Simulation summary

With SG4, we obtain for Ga4P2AsSb in #156 (under uniaxial strain of +1% in the [1-100] direction) a computed band gap of 0.0 eV.
With HSE06, we obtain for MnSnVCl6 in #163 a computed band gap of 3.3 eV.
With HSE06, we obtain for BaCuO2Cl in #63 a computed band gap of 2.9 eV.
With r2SCAN, we obtain for LaPd2Au in #123 a computed band gap of 0.0 eV.
With HSE06, we obtain for SrCaPd2Sn4Si2 in #5 (using the SrCaPd2Ga4Si2 cell parameters) a computed band gap of 0.0 eV.
Calculations on Ti2Pt2In in #127 with OFR2 yield a computed band gap of 0.0 eV.
With HSE06, we obtain for KHg(SO4)2 in #147 a computed band gap of 0.0 eV.
Calculations on GdCoPbSi2 in #39 (P = 2.5 GPa) with HSE06 yield a computed band gap of 0.0 eV.
Calculations on Cd4As2I3 in #205 with optB88-vdW yield a computed band gap of 1.2 eV.
With r2SCAN+rVV10, we obtain for Cs2PbNp2Se6 in #12 a computed band gap of 0.9 eV.
Calculations on a random alloy of LaLu0.25Sc0.75O3 in Pnma with HSE06 yield a computed band gap of 5.9 eV.
Calculations on Ba2MgF6 in #14 with HSE06 yield a computed band gap of 9.1 eV.
Calculations on Z phase (NbCrN) (under uniaxial strain of -0.5% in the [110] direction) with PBEsol+DMFT yield a computed band gap of 0.0 eV.
Calculations on MgCoCl4 in #10 with HSE06 yield a computed band gap of 4.3 eV.
With r2SCAN+rVV10, we obtain for CsNa2TlI4 in #10 a computed band gap of 3.4 eV.
With r2SCAN, we obtain for SrNiP2 in #63 a computed band gap of 0.0 eV.